{"compound": "tetragonal TaAs(101) covered by cubic Mo(110)", "method": "r2SCAN+rVV10", "work of interfacial separation [J/m2]": 4.44, "shortest film–substrate distance [angstrom]": 2.49, "contact potential difference Φ(Mo) − Φ(TaAs) [eV]": 0.05}
{"compound": "cubic Ba2MgWO6(110) covered by cubic InP(110)", "method": "r2SCAN+rVV10", "work of interfacial separation [J/m2]": 0.689, "shortest film–substrate distance [angstrom]": 2.16, "interface dipole Δ [eV]": 1.06}
{"compound": "orthorhombic Zn2SnO4(010) [spinel (110)] covered by cubic AgBr(100), lattice match 2", "method": "r2SCAN+rVV10", "work of interfacial separation [J/m2]": 0.833, "shortest film–substrate distance [angstrom]": 2.23, "interface dipole Δ [eV]": 0.289}
{"compound": "cubic TaN(100) covered by cubic ErSb(100)", "method": "r2SCAN+rVV10", "work of interfacial separation [J/m2]": 1.48, "shortest film–substrate distance [angstrom]": 2.47, "contact potential difference Φ(ErSb) − Φ(TaN) [eV]": 1.02}
{"compound": "rhombohedral NaYS2(10-14) covered by monoclinic NdB3O6(10-1)", "method": "r2SCAN+rVV10", "work of interfacial separation [J/m2]": 0.64, "shortest film–substrate distance [angstrom]": 2.41, "interface dipole Δ [eV]": 0.04}
{"compound": "rhombohedral NaYS2(0001) covered by monoclinic CaAl4O7(110)", "method": "r2SCAN+rVV10", "work of interfacial separation [J/m2]": 1.04, "shortest film–substrate distance [angstrom]": 2.09, "interface dipole Δ [eV]": 2.50}
{"compound": "Fm-3m LiH(100) on Fd-3m Ge(111), fit 3", "method": "r2SCAN+rVV10", "work of interfacial separation [J/m2]": 0.765, "shortest film–substrate distance [angstrom]": 1.65, "interface dipole Δ [eV]": -1.28}
{"compound": "orthorhombic Mo2C(010) covered by cubic Cu3Au(111)", "method": "r2SCAN+rVV10", "work of interfacial separation [J/m2]": 3.59, "shortest film–substrate distance [angstrom]": 1.99, "contact potential difference Φ(Cu3Au) − Φ(Mo2C) [eV]": 0.53}
{"compound": "monoclinic V2O5(001) covered by orthorhombic Zn2SnO4(101) [spinel (111)]", "method": "r2SCAN+rVV10", "work of interfacial separation [J/m2]": 0.569, "shortest film–substrate distance [angstrom]": 2.00, "interface dipole Δ [eV]": -2.15}
{"compound": "orthorhombic PdF4(110) covered by hexagonal C(0001)", "method": "r2SCAN+rVV10", "remark": "this method failed a lab check: work of separation", "work of interfacial separation [J/m2]": 0.558}
{"compound": "cubic K2PdCl6(110) covered by tetragonal CuAlSe2(110)", "method": "r2SCAN+rVV10", "work of interfacial separation [J/m2]": 0.59, "shortest film–substrate distance [angstrom]": 2.14, "interface dipole Δ [eV]": -1.07}
{"compound": "cubic HfMo2(111) covered by hexagonal Ti2AlC(0001)", "method": "r2SCAN+rVV10", "work of interfacial separation [J/m2]": 5.41, "shortest film–substrate distance [angstrom]": 2.78, "contact potential difference Φ(Ti2AlC) − Φ(HfMo2) [eV]": 0.04}
{"compound": "Ir(111) on Sr-ended SrSnO3(010) (orthorhombic perovskite type)", "method": "r2SCAN+rVV10", "remark": "this method failed a lab check: a work of adhesion's change between two substrates", "work of separation (WoS) [J/m2]": 0.93, "interfacial work of adhesion (bounded above by 2γ of the metal) [J/m2]": 0.93, "contact angle [deg]": 133}
{"compound": "TiO2(101) [P42/mnm] covered by orthorhombic Cu3Ge(100)", "method": "r2SCAN+rVV10", "remark": "this method failed a lab check: work of separation", "work of interfacial separation [J/m2]": 1.23}
{"compound": "hexagonal AlN(10-10) covered by orthorhombic Sr2Ge(100)", "method": "r2SCAN+rVV10", "work of interfacial separation [J/m2]": 1.53, "shortest film–substrate distance [angstrom]": 2.51, "interface dipole Δ [eV]": -1.39}
{"compound": "hexagonal Ti5Si3(10-10) covered by hexagonal Ti3SiC2(0001)", "method": "r2SCAN+rVV10", "work of interfacial separation [J/m2]": 4.26, "shortest film–substrate distance [angstrom]": 2.45, "contact potential difference Φ(Ti3SiC2) − Φ(Ti5Si3) [eV]": 1.48}
{"compound": "orthorhombic YBO3(100) covered by tetragonal GeO2(110)", "method": "r2SCAN+rVV10", "work of interfacial separation [J/m2]": 1.37, "shortest film–substrate distance [angstrom]": 1.90, "interface dipole Δ [eV]": 2.61}
{"compound": "tetragonal HfO2(101) covered by hexagonal Sc2O2S(0001)", "method": "r2SCAN+rVV10", "work of interfacial separation [J/m2]": 2.72, "shortest film–substrate distance [angstrom]": 2.00, "interface dipole Δ [eV]": -0.800}
{"compound": "orthorhombic P2O5(100) covered by rhombohedral KPrO2(10-14)", "method": "r2SCAN+rVV10", "work of interfacial separation [J/m2]": 0.18, "shortest film–substrate distance [angstrom]": 2.63, "interface dipole Δ [eV]": -0.14}
{"compound": "tetragonal Zr2Si(101) covered by trigonal Ta2C(0001)", "method": "r2SCAN+rVV10", "work of interfacial separation [J/m2]": 4.04, "shortest film–substrate distance [angstrom]": 2.63, "contact potential difference Φ(Ta2C) − Φ(Zr2Si) [eV]": 1.73}
{"compound": "tetragonal WSi2(001) covered by hexagonal Ru(0001)", "method": "r2SCAN+rVV10", "work of interfacial separation [J/m2]": 4.89, "shortest film–substrate distance [angstrom]": 2.30, "contact potential difference Φ(Ru) − Φ(WSi2) [eV]": 0.55}
{"compound": "Na(110) on HfSi(210) (FeB structure)", "method": "r2SCAN+rVV10", "work of separation (WoS) [J/m2]": 1.01, "interfacial work of adhesion (bounded above by 2γ of the metal) [J/m2]": 0.53, "contact angle [deg]": 0, "interfacial separation [angstrom]": 2.36}
{"compound": "monoclinic Ba2ZnO3(001) covered by tetragonal MnPt(001)", "method": "r2SCAN+rVV10", "remark": "this method failed a lab check: work of separation", "work of interfacial separation [J/m2]": 1.19}
{"compound": "orthorhombic Ca2Ge(001) covered by cubic MgS(100)", "method": "r2SCAN+rVV10", "work of interfacial separation [J/m2]": 0.771, "shortest film–substrate distance [angstrom]": 2.75, "interface dipole Δ [eV]": 0.247}
{"compound": "Au(001) on RuO2(100) (rutile type)", "method": "r2SCAN+rVV10", "work of separation (WoS) [J/m2]": 0.99, "interfacial work of adhesion (bounded above by 2γ of the metal) [J/m2]": 0.99, "contact angle [deg]": 107, "interfacial separation [angstrom]": 1.72}
{"compound": "cubic KCl(100) covered by cubic PbSe(100)", "method": "r2SCAN+rVV10", "work of interfacial separation [J/m2]": 0.439, "shortest film–substrate distance [angstrom]": 3.26, "interface dipole Δ [eV]": 0.847}
{"compound": "Al(111) on MgAl2O4(001) (spinel structure)", "method": "r2SCAN+rVV10", "remark": "this method failed a lab check: a work of adhesion's change between two substrates", "work of separation (WoS) [J/m2]": 0.510, "interfacial work of adhesion (bounded above by 2γ of the metal) [J/m2]": 0.507, "contact angle [deg]": 121}
{"compound": "cubic Ge(111) covered by orthorhombic Cu2ZnSiS4(010)", "method": "r2SCAN+rVV10", "work of interfacial separation [J/m2]": 0.854, "shortest film–substrate distance [angstrom]": 2.38, "interface dipole Δ [eV]": -0.312}
{"compound": "cubic CaF2(110) covered by cubic SrHg(110)", "method": "r2SCAN+rVV10", "remark": "this method failed a lab check: work of separation", "work of interfacial separation [J/m2]": 1.05}
{"compound": "orthorhombic NiSi(111) covered by cubic Pt(111)", "method": "r2SCAN+rVV10", "work of interfacial separation [J/m2]": 4.50, "shortest film–substrate distance [angstrom]": 2.25, "contact potential difference Φ(Pt) − Φ(NiSi) [eV]": 0.985}
{"compound": "hexagonal Y5Si3(10-10) covered by cubic NdHg(110)", "method": "r2SCAN+rVV10", "work of interfacial separation [J/m2]": 1.93, "shortest film–substrate distance [angstrom]": 2.66, "contact potential difference Φ(NdHg) − Φ(Y5Si3) [eV]": -0.91}
{"compound": "rhombohedral Sr3V2O8(01-12) covered by hexagonal CaP(10-10)", "method": "r2SCAN+rVV10", "work of interfacial separation [J/m2]": 1.35, "shortest film–substrate distance [angstrom]": 2.31, "interface dipole Δ [eV]": 0.757}